{"compound": "Na2PtO3", "space_group": "Fddd", "method": "DFT (PBE)", "volume of the conventional unit cell [Å³]": 1116, "number of atoms in the cell": 96}
{"compound": "Sn4SiGe3", "space_group": "Cm, #8", "method": "DFT (PBE)", "unit cell volume [Å³]": 469.6, "number of formula units Z": 2}
{"compound": "CaO6", "space_group": "Ccce, #68", "method": "r2SCAN meta-GGA", "volume of the unit cell [Å³]": 341.0, "number of atoms in the cell": 28}
{"compound": "In2BrI", "space_group": "Amm2, #38", "method": "optB88-vdW", "unit cell volume [Å³]": 292.6, "number of atoms in the cell": 8}
{"compound": "In5GaN6", "space_group": "P31m, #157", "method": "PET-OMat-S (machine-learned potential)", "unit cell volume (12 atoms) [Å³]": 183.4}
{"compound": "chlorine", "space_group": "I4/m, #87", "method": "PET-MAD-S 1.6+D3(BJ) (machine-learned potential)", "volume of the unit cell [Å³]": 474.2, "number of atoms in the cell": 16}
{"compound": "Hf3GeP2", "space_group": "Immm, #71", "method": "r2SCAN meta-GGA", "conventional cell volume [Å³]": 221.6, "number of atoms in the cell": 12, "volume per atom [Å³]": 18.47}
{"compound": "SrPdF6", "space_group": "R-3, #148", "method": "r2SCAN meta-GGA", "volume of the conventional unit cell (hexagonal axes) [Å³]": 303.6, "number of atoms in the cell": 24}
{"compound": "W2Mo5", "space_group": "C2/m, #12", "method": "SevenNet-l3i5 (machine-learned potential)", "cell volume V (Z = 2) [Å³]": 224.2}
{"compound": "NbWSnP", "space_group": "Imm2, #44", "method": "PET-OMat-S (machine-learned potential)", "unit cell volume [Å³]": 145.6, "number of atoms in the cell": 8}
{"compound": "NaZnAs", "space_group": "P-6m2, #187", "method": "r2SCAN meta-GGA", "conventional cell volume [Å³]": 67.72, "number of formula units Z": 1}
{"compound": "Cs2KVCl6", "space_group": "Fm-3m, #225", "method": "r2SCAN meta-GGA", "unit cell volume (Z = 4) [Å³]": 1229}
{"compound": "Mn7Fe(PO4)12", "space_group": "P1", "method": "r²SCAN+U", "unit cell volume (Z = 1) [Å³]": 777.2}
{"compound": "Ba2MgSnS5", "space_group": "Cmc21, #36", "method": "r²SCAN+rVV10", "volume of the unit cell [Å³]": 932.8, "number of atoms in the cell": 36}
{"compound": "ZnSnO2", "space_group": "P4mm, #99", "method": "DFT-LDA", "volume of the unit cell (Z = 1) [Å³]": 64.45, "volume per atom [Å³]": 16.11}
{"compound": "Sr2MnZrO6", "space_group": "Fm-3m, #225", "method": "r²SCAN+U", "conventional cell volume [Å³]": 496.4, "number of formula units Z": 4}
{"compound": "Li3CoMoO5", "space_group": "P-1", "method": "r²SCAN+U", "unit cell volume (Z = 2) [Å³]": 184.2, "volume per atom [Å³]": 9.210}
{"compound": "Sn2SiGeO8", "space_group": "Pm, #6", "method": "rigid-ion Morse (force field)", "volume of the unit cell [Å³]": 124.5, "number of formula units Z": 1, "volume per atom [Å³]": 10.37}
{"compound": "lead(II) sulfide", "space_group": "P63/mmc, #194", "method": "DFT-LDA", "unit cell volume [Å³]": 103.1, "number of atoms in the cell": 4}
{"compound": "ZnSnSbP", "space_group": "Cc", "method": "HSEsol", "conventional cell volume (16 atoms) [Å³]": 416.3}
{"compound": "Sc3Hf2N4", "space_group": "C2/m, #12", "method": "r2SCAN meta-GGA", "unit-cell volume [Å³]": 230.6, "number of atoms in the cell": 18}
{"compound": "CaCo2O4", "space_group": "Pnma, #62", "method": "r²SCAN+rVV10", "unit cell volume (28 atoms) [Å³]": 257.9, "volume per atom [Å³]": 9.210}
{"compound": "alpha-NbO2", "space_group": "I41/a", "method": "SevenNet-l3i5 (machine-learned potential)", "cell volume (96 atoms) [Å³]": 1175}
{"compound": "CaC2", "space_group": "R-3m", "method": "DFT-LDA", "unit cell volume (hexagonal axes, 9 atoms) [Å³]": 141.9}